At the r²SCAN level, Sc2ZnZr (P4/mmm) shows a unit cell volume of 84.80 Å³ and a number of formula units Z of 1. At the r²SCAN level, Hg2S2Se3Zn3 (R3m) shows a unit cell volume (hexagonal axes) of 718.9 Å³ and a number of atoms in the cell of 30. According to PET-OMat-S (machine-learned potential), CdGeMn2O6 (P-3m1) (remark: doubtful: it relaxed to a cell whose proportions differ from the given one's by over 8%) has a unit cell volume of 118.5 Å³, a number of atoms in the cell of 10 and a volume per atom of 11.85 Å³. According to r2SCAN+rVV10, Rb8SnO6 (P63cm) has a unit cell volume of 711.6 Å³ and a number of atoms in the cell of 30. At the GGA-PBEsol level, Ca3PbSe6Sn2 (C2/m) shows a unit cell volume of 631.2 Å³ and a number of formula units Z of 2. According to r2SCAN+D3(BJ), AgAuCl4 (C2/c) has a unit cell volume of 582.5 Å³, a number of formula units Z of 4 and a volume per atom of 24.27 Å³. At the GGA-PBEsol level, CoNi3 (P4/mmm) shows a unit cell volume (Z = 1) of 41.53 Å³ and a volume per atom of 10.38 Å³. At the GGA-PBE level, LuTiSO6 (P312) shows a unit cell volume (Z = 1) of 99.39 Å³ and a volume per atom of 11.04 Å³. At the GGA-PBE level, Ni3In2Se2 (R-3m) shows a unit cell volume (hexagonal axes, Z = 3) of 371.1 Å³ and a volume per atom of 17.67 Å³. According to HISS, HfPtZn2 (Fm-3m) has a unit cell volume of 245.8 Å³ and a number of atoms in the cell of 16. According to GGA-PBEsol, YAg4Ga (F-43m) has a unit cell volume (24 atoms) of 452.8 Å³ and a volume per atom of 18.87 Å³. At the r²SCAN level, NiRhZn2 (Fm-3m) shows a unit cell volume (Z = 4) of 199.8 Å³. According to rVV10, 2H-WS2 (P63/mmc) has a unit cell volume of 111.6 Å³ and a number of formula units Z of 2. At the GGA-PBE level, spinel zinc manganese oxide shows a unit cell volume of 312.8 Å³ and a number of formula units Z of 4. According to GGA-PBEsol, Cd4HgTe2Se3 (Cm) has a unit cell volume (20 atoms) of 614.9 Å³. At the GGA-PBEsol level, B20 NiSi (P213) shows a unit cell volume of 89.26 Å³, a number of atoms in the cell of 8 and a volume per atom of 11.16 Å³. According to GGA-PBEsol, Pd2Ti3 (P4/mmm) has a unit cell volume of 153.0 Å³ and a number of atoms in the cell of 10. At the MACE-MPA-0 (machine-learned potential) level, Ga3LaPt (I4mm) shows a unit cell volume (10 atoms) of 205.2 Å³. At the GGA-PBEsol level, Sc2Pt8As (P4/mmm) shows a unit cell volume (11 atoms) of 173.5 Å³. At the MACE-MPA-0 (machine-learned potential) level, CuMgNiY (F-43m) shows a unit cell volume of 287.9 Å³ and a number of atoms in the cell of 16. At the r²SCAN level, Gd3P3Pt (P63/mmc) shows a unit cell volume of 306.9 Å³ and a number of formula units Z of 2. At the r2SCAN+rVV10 level, CdPbSe2 (Cm) shows a unit cell volume (8 atoms) of 218.1 Å³. According to MACE-MPA-0 (machine-learned potential), SrAl2SnO6 (I-42m) has a unit cell volume of 214.8 Å³ and a number of formula units Z of 2. At the GGA-PBEsol level, F6MnNbRb2 (Fm-3m) shows a unit cell volume of 625.4 Å³, a number of formula units Z of 4 and a volume per atom of 15.64 Å³.